formula & symmetry & method & result \\
\hline
CdCuO2 & I-42d & r2SCAN+rVV10 & volume of the unit cell (16 atoms) 214.9 Å³ \\
AlBNSb & #187 & PBE+D3 & volume of the conventional unit cell (4 atoms) 68.59 Å³ \\